Simulation summary

- monoclinic Mg2CdSe3 (space group No. 9): perturbation theory (r²SCAN) high-frequency dielectric constant used as input to AMSET 4.8
- monoclinic Cu6HfTaTe7I (space group No. 8): perturbation theory (r²SCAN) high-frequency dielectric constant used as input to AMSET 8.2
- rhombohedral ordered LiHf0.5Ti0.5IrGe0.5Si0.5 (space group No. 160), temperature: 900, bands: hse06, carriers: holes, doping: 19: perturbation theory (r²SCAN) high-frequency dielectric constant used as input to AMSET 16.0
- orthorhombic HgP2 (space group No. 33), temperature: 600, bands: hse06, carriers: holes, doping: 19: perturbation theory (r²SCAN) high-frequency dielectric constant used as input to AMSET 11.6
- monoclinic BiSbSe4 (space group No. 8), temperature: 600, bands: hse06, carriers: electrons, doping: 19: perturbation theory (r²SCAN) high-frequency dielectric constant used as input to AMSET 14.8
- tetragonal Tl3InTe4 (space group No. 121), temperature: 600, bands: hse06, carriers: electrons, doping: 19: perturbation theory (r²SCAN) high-frequency dielectric constant used as input to AMSET 13.6
- rhombohedral Zn2GaSbO6 (space group No. 146), temperature: 300, bands: hse06, carriers: electrons, doping: 19: perturbation theory (r²SCAN) high-frequency dielectric constant used as input to AMSET 4.3
- monoclinic CuGe2P3 (space group No. 9), temperature: 600, bands: hse06, carriers: electrons, doping: 19: perturbation theory (r²SCAN) high-frequency dielectric constant used as input to AMSET 15.9
- rhombohedral CrZr6I12 (space group No. 148), temperature: 900, bands: hse06, carriers: holes, doping: 19: perturbation theory (r²SCAN) high-frequency dielectric constant used as input to AMSET 5.9